Zn3(AsO4)2 (space group P21/c)
functional: BSE on r2SCAN
linear dichroism of the O K edge: 4.30 Mb
depth of the O K edge's first peak under the conduction band by the Bethe-Salpeter equation: 1.1 eV